Simulation summary

crystal  symmetry  theory  result
ScHf2Cu4Si4  Immm  r2SCAN  unscreened Drude plasma energy 3.39 eV; unscreened plasma energy (minimum over polarisation directions) 2.63 eV; lowest volume plasmon energy Ep 17.49 eV; solar absorptance of an opaque sample 49 %; T_vis of a 10 nm film 21 %; energy width ΔE of the hyperbolic window 0.00 eV
CsTl2TeSe  P21/m  r2SCAN+rVV10  unscreened Drude plasma energy 2.30 eV; unscreened plasma energy (minimum over polarisation directions) 0.34 eV; lowest volume plasmon energy Ep 8.18 eV; interband transition threshold 0.99 eV; solar absorptance of an opaque sample 70 %; T_vis of a 10 nm film 58 %
Heusler AgAuZn2  -  r2SCAN  unscreened Drude plasma energy 9.30 eV; lowest volume plasmon energy Ep 11.54 eV; plasmonic quality factor −ε1/ε2 at 633 nm 7.0; solar absorptance of an opaque sample 17 %; T_vis of a 10 nm film 51 %; interband ε2 averaged over 800–2500 nm 13
Y3Pd2PtSn3  P-62m  r2SCAN  unscreened Drude plasma energy 2.77 eV; unscreened plasma energy (minimum over polarisation directions) 2.22 eV; lowest volume plasmon energy Ep 14.12 eV; solar absorptance of an opaque sample 48 %; T_vis of a 10 nm film 28 %; energy width ΔE of the hyperbolic window 0.00 eV
La3PdIn12  P4/mmm  r2SCAN  unscreened Drude plasma energy 4.06 eV; unscreened plasma energy (minimum over polarisation directions) 3.37 eV; lowest volume plasmon energy Ep 11.71 eV; plasmonic quality factor −ε1/ε2 at 633 nm 0.78; solar absorptance of an opaque sample 28 %; T_vis of a 10 nm film 21 %
beta-Mo2N  -  r2SCAN  unscreened Drude plasma energy 5.26 eV; unscreened plasma energy (minimum over polarisation directions) 4.99 eV; lowest volume plasmon energy Ep 13.55 eV; solar absorptance of an opaque sample 38 %; T_vis of a 10 nm film 14 %; energy width ΔE of the hyperbolic window 0.00 eV
ScCoB2  Pnma  r2SCAN  unscreened Drude plasma energy 1.86 eV; unscreened plasma energy (minimum over polarisation directions) 1.53 eV; lowest volume plasmon energy Ep 10.72 eV; solar absorptance of an opaque sample 48 %; T_vis of a 10 nm film 25 %; energy width ΔE of the hyperbolic window 0.00 eV
Sc4Au2ZnGa  R-3m  r2SCAN  unscreened Drude plasma energy 4.42 eV; unscreened plasma energy (minimum over polarisation directions) 4.30 eV; lowest volume plasmon energy Ep 13.05 eV; solar absorptance of an opaque sample 49 %; T_vis of a 10 nm film 34 %; energy width ΔE of the hyperbolic window 0.00 eV